TiN (titanium nitride) was studied in PET-MAD corrected by r2SCAN, by thermodynamic integration, where its melting point equals 3911 K, its heat of fusion by a potential corrected by DFT equals 126.2 kJ/mol and its change of volume on melting by a potential corrected by DFT equals 25.1 %. As measured, it has a melting point of 2950 °C (in N2).